Calculated properties

K2MgCl4 (space group I4/mmm), hole transport; HSE06+SOC; peak thermoelectric power factor per relaxation time at room temperature: 11 ×10¹⁰ W/(m K² s); peak thermoelectric power factor per relaxation time at 600 K: 21 ×10¹⁰ W/(m K² s); peak thermoelectric power factor per relaxation time at 900 K: 24 ×10¹⁰ W/(m K² s)